NaCu$_{3}$ZrTe$_{4}$ (P$\bar{4}$3m); r2SCAN+rVV10; nearest neighbours (Zr–Te) 2.67 Å; nearest neighbours (Cu–Te) 2.72 Å; nearest neighbours (Na–Te) 2.80 Å
MgCdHg$_{2}$S$_{4}$ (Pm); PBEsol; volume 24.5 Å³ per atom
BaCuIrO6 (C2); r2SCAN; energy above hull 76 meV/atom; cohesive energy 4.55 eV/atom; density 6.13 g/cm³; formation energy with spin-orbit coupling -1.215 eV/atom
YMg$_{2}$Cu$_{2}$ (I4/mmm); r2SCAN; plasma frequency 6.16 eV; rms Fermi velocity 7.02 ×10⁵ m/s; resistivity times mean free path 9.43 ×10⁻¹⁶ Ω m²; lowest plasma frequency 6.04 eV; highest plasma frequency 6.23 eV; resistivity times mean free path along best axis 8.93 ×10⁻¹⁶ Ω m²
MgFe(CO$_{3}$)$_{2}$ (P$\bar{1}$); HSE06; sizes of the largest moments within atomic spheres (Fe) 3.52 μB
Ag$_{2}$GaBSe$_{4}$ (I$\bar{4}$); r2SCAN; shear modulus 15.4 GPa; Young's modulus 42.8 GPa; Poisson ratio 0.39; density 5.78 g/cm³; hydrostatic bulk modulus 65.1 GPa; universal anisotropy index 0.81
Cu$_{3}$PtNi$_{2}$ (P3m1); PBEsol; lowest optical phonon at the zone centre (negative if imaginary) 50.82 cm⁻¹
BaAg$_{5}$Cd (I$\bar{4}$m2); r2SCAN; absorption of a small sphere in water (400 to 700 nm) 34 μm²/μm³; absorption of a small sphere in water (700 to 1350 nm) 3.9 μm²/μm³
Co$_{38}$Ni$_{33}$B$_{29}$ glass; r2SCAN (remark: a learned potential made the glass); density 8.10 g/cm³
Ag$_{2}$ZnIn$_{2}$ (C2/c); r2SCAN; absorption of a small sphere in water (400 to 700 nm) 8.1 μm²/μm³; absorption of a small sphere in water (700 to 1350 nm) 1.9 μm²/μm³
TaBe3 (R-3m); r2SCAN; bulk modulus 170 GPa
double perovskite strontium zinc tungstate (P2$_{1}$/c), N-on-O substitution, site 4e at 0.27 0.72 0.03; HSE06 (remark: The perfect crystal gains by a distortion that a defect or a carrier set off in another calculation, so it is probably unstable at 0 K, and these numbers are for the undistorted form); transition level above valence band (+3/+2) 1.15 eV; transition level below conduction band (+3/+2) 3.43 eV
Fm$\bar{3}$m Al(111)/Fm$\bar{3}$m Cs$_{2}$TeCl$_{6}$(111) stack; r2SCAN+rVV10 (remark: this method failed a lab check: work of separation); work of separation 0.537 J/m²
Rb$_{2}$LiAsO$_{4}$ (Cmc2$_{1}$); r2SCAN; nearest neighbours (As–O) 1.69 Å; nearest neighbours (Li–O) 1.88 Å; nearest neighbours (Rb–O) 2.84 Å
C$_{7}$H$_{12}$O$_{10}$PbS (P$\bar{1}$); r2SCAN+rVV10; electron density of states mass 4.4 m_e; effective density of conduction states at 300 K 2.4e+20 per cm³; distance to the next conduction band 0.24 eV; hole mass 7.6 m_e; hole density of states mass 7.6 m_e; effective density of valence states at 300 K 5.3e+20 per cm³
MgCdZn2Te4 (P-42m); SevenNet-0 (machine-learned potential) (remark: without LO-TO splitting); highest zone-center phonon 240 cm⁻¹
tungstic oxide (P2$_{1}$/c), C in an interstitial position; HSE06; mean phonon energy (hole capture at charge +3) 74 meV; emission width at 300 K (hole capture at charge +3) 0.55 eV
ZnRh$_{2}$Se$_{4}$ (Fd$\bar{3}$m), F-on-Se substitution, in the growth that favours it most; r2SCAN with HSE06 band edges (remark: further charges may be stable); formation energy with Fermi level at valence band top (charge +1) 0.87 eV; formation energy with Fermi level at valence band top (charge 0) 1.96 eV
Sc$_{3}$PdCu$_{8}$ (P3m1); r2SCAN; unscreened plasma energy of free electrons 3.18 eV; least unscreened plasma energy over polarisations 2.70 eV; lowest plasmon 9.88 eV; plasmonic quality −ε1/ε2 at 633 nm 0.24; sunlight absorbed by an opaque piece 37 %; daylight through a 10 nm film 31 %
Ag$_{2}$MgHgCl$_{6}$ (R3); HSE06; calculated band gap 2.69 eV
BaCoZnP (P4/nmm); r2SCAN+rVV10; colour CIELAB (L*) 76; colour CIELAB (a*) 8; colour CIELAB (b*) 1; colour CIELAB (C*) 8
Cu$_{2}$MnSbS$_{4}$ (I$\bar{4}$2m); r2SCAN; sizes of spin moments (with spin-orbit coupling, Mn) 4.00 μB; net spin moment (with spin-orbit coupling) 4.03 μB per formula unit
Co$_{2}$FeGa (P4/mmm); r2SCAN; magnetisation 1.30 T; spin polarisation at Fermi level 6 %; vs measured: Co2FeGa (Fm-3m): saturation moment per atom = 1.29 μB (at 4.2 or 5 K)
Cu$_{8}$Co (I4/mmm); PET-OMat-S (machine-learned potential); lowest optical phonon at the zone centre (negative if imaginary) 145.9 cm⁻¹